Calculations on RbGdCuTe3 in Cmcm, #63 with r2SCAN+rVV10 yield a centroid of the occupied Cu 3d PDOS (EF = 0) of -2.17 eV, a tellurium 5s occupation number per atom of 1.8, a centroid of the occupied Te 5s PDOS (EF = 0) of -10.32 eV, a tellurium 5p occupation number per atom of 4.7 and a centroid of the occupied Te 5p PDOS (EF = 0) of -1.81 eV.

Calculations on La6InSe5 in C2/m, #12 with r2SCAN+rVV10 yield a centroid of the occupied In 5p PDOS (EF = 0) of -0.89 eV, a selenium 4p occupation number per atom of 4.5 and a centroid of the occupied Se 4p PDOS (EF = 0) of -4.26 eV.

With r2SCAN+rVV10, we obtain for Au2SnTe3 in C2/m, #12 a centroid of the occupied Te 5s PDOS (EF = 0) of -11.52 eV, a tellurium 5p occupation number per atom of 4.3 and a centroid of the occupied Te 5p PDOS (EF = 0) of -3.08 eV.

With r2SCAN+rVV10, we obtain for Ag3Sn4Se8 in C2/m a centroid of the occupied Se 4p PDOS (EF = 0) of -3.27 eV.

With r2SCAN+rVV10, we obtain for Ac2Ni2Se in R-3m, #166 a centroid of the occupied Se 4p PDOS (EF = 0) of -3.79 eV.

With r²SCAN, we obtain for CaGaAs in Pnma, #62 a centroid of the occupied As 4p PDOS (EF = 0) of -3.06 eV.

With r2SCAN+rVV10, we obtain for InSnBi2 in P4/mmm, #123 a centroid of the occupied Sn 5p PDOS (EF = 0) of -3.02 eV, a bismuth 6s occupation number per atom of 1.8, a centroid of the occupied Bi 6s PDOS (EF = 0) of -10.78 eV, a bismuth 6p occupation number per atom of 3.0 and a centroid of the occupied Bi 6p PDOS (EF = 0) of -2.87 eV.

Calculations on HfSnBi in P4/nmm, #129 with r2SCAN+rVV10 yield a centroid of the occupied Bi 6s PDOS (EF = 0) of -10.81 eV, a bismuth 6p occupation number per atom of 3.4 and a centroid of the occupied Bi 6p PDOS (EF = 0) of -2.54 eV.

Calculations on YFe2GeC in Cmcm with r²SCAN yield a centroid of the occupied Ge 4p PDOS (EF = 0) of -3.76 eV, a carbon 2p occupation number per atom of 3.3 and a centroid of the occupied C 2p PDOS (EF = 0) of -3.56 eV.

Calculations on RbNbNiS3 in P21/m, #11 with r²SCAN yield a centroid of the occupied S 3p PDOS (EF = 0) of -4.19 eV.

With r2SCAN+rVV10, we obtain for PtInTe4 in C2/m a centroid of the occupied Te 5s PDOS (EF = 0) of -11.43 eV, a tellurium 5p occupation number per atom of 4.1 and a centroid of the occupied Te 5p PDOS (EF = 0) of -3.17 eV.

With r²SCAN, we obtain for La2NiAs2 in P63/mmc, #194 a centroid of the occupied As 4s PDOS (EF = 0) of -10.48 eV, an arsenic 4p occupation number per atom of 3.9 and a centroid of the occupied As 4p PDOS (EF = 0) of -2.56 eV.

Calculations on La6Bi2Te3S in C2/m, #12 with r2SCAN+rVV10 yield a centroid of the occupied S 3p PDOS (EF = 0) of -4.70 eV.

Calculations on Tl3Th2PuTe6 in C2/m with r2SCAN+rVV10 yield a centroid of the occupied Te 5p PDOS (EF = 0) of -3.49 eV.

With r²SCAN, we obtain for YAgAs2 in Pnma, #62 a centroid of the occupied As 4p PDOS (EF = 0) of -2.94 eV.

Calculations on Na3RhPu3S8 in R-3m with r²SCAN yield a centroid of the occupied S 3p PDOS (EF = 0) of -3.09 eV.